{"compound": "Ga4Sb2SnTe", "space_group": "No. 121", "method": "r²SCAN+rVV10", "largest acousto-optic figure of merit for longitudinal sound [10⁻¹⁵ s³/kg]": 185.40, "largest Brillouin figure n⁷p²/ρv [10⁻⁹ m² s/kg]": 10453, "change of the mean refractive index with pressure [10⁻³ per GPa]": -69.17, "largest stress-optic coefficient [per TPa]": 17.58}
{"compound": "tetragonal LaO4V", "method": "r²SCAN+rVV10", "largest acousto-optic figure of merit for longitudinal sound [10⁻¹⁵ s³/kg]": 5.78, "largest Brillouin figure n⁷p²/ρv [10⁻⁹ m² s/kg]": 307, "change of the mean refractive index with pressure [10⁻³ per GPa]": 4.39, "largest stress-optic coefficient [per TPa]": 50.52}
{"compound": "MgSe4Zn3", "space_group": "No. 121", "method": "r²SCAN+rVV10", "largest acousto-optic figure of merit for longitudinal sound [10⁻¹⁵ s³/kg]": 3.26, "largest Brillouin figure n⁷p²/ρv [10⁻⁹ m² s/kg]": 15.7, "change of the mean refractive index with pressure [10⁻³ per GPa]": -1.76, "largest stress-optic coefficient [per TPa]": 20.5}
{"compound": "stannite-type CuInSe4Zn2", "method": "r²SCAN+rVV10", "largest acousto-optic figure of merit for longitudinal sound [10⁻¹⁵ s³/kg]": 35.97, "largest Brillouin figure n⁷p²/ρv [10⁻⁹ m² s/kg]": 296.1, "change of the mean refractive index with pressure [10⁻³ per GPa]": -13.83, "largest stress-optic coefficient [per TPa]": 27.92}